First-principles data

Within r2SCAN+D3(BJ), SnGaPdSc₃ in No. 139 is found to have a unit cell volume of 467.0 Å³ and a number of formula units Z of 4. tetragonal lanthanum oxyfluoride was studied in DFT-PBEsol, where its volume of the unit cell equals 94.10 Å³ and its number of atoms in the cell equals 6. Li₂Rb₂SSe in No. 99 was studied in CAM-B3LYP, where its volume of the unit cell equals 150.4 Å³ and its number of formula units Z equals 1. Within DFT-PBEsol, SrNiSnN in P4/nmm is found to have a conventional cell volume of 143.9 Å³ and a number of atoms in the cell of 8. Within SevenNet-l3i5 (machine-learned potential), RbKAsOF₅ in No. 44 is found to have a unit cell volume (18 atoms) of 323.8 Å³. Within DFT (r2SCAN), Au₂PdMn₂ in No. 12 is found to have a conventional cell volume (Z = 2) of 159.1 Å³. TaLiCs₂Se₄ in No. 70 was studied in r2SCAN+rVV10, where its cell volume (Z = 8) equals 2189 Å³ and its volume per atom equals 34.21 Å³. Al₂AgMgBa in No. 44 was studied in DFT (r2SCAN), where its unit cell volume (Z = 2) equals 250.5 Å³.